| Formula | Space group | Theory | Formation energy [eV atom⁻¹] |
|---|---|---|---|
| Tl3CuNb2Se12 | P21/c | DFT (PBEsol) | -0.44 |
| Al2Ga2As3Sb | Amm2 | WC | -0.29 |
| Nb3Ge5As | C2 | r2SCAN+SOC | -0.33 |
| La2Mg4RuPt | Amm2 | r2SCAN meta-GGA | -0.46 |